DFT results

At the r2SCAN+rVV10 level, Hf$_{2}$ZrS$_{4}$Se$_{2}$ (#8) shows a conventional cell volume (18 atoms) of 423.6 Å³.
At the mBEEF level, Hf$_{3}$InN (#47) shows a volume of the unit cell (5 atoms) of 87.54 Å³ and a volume per atom of 17.51 Å³.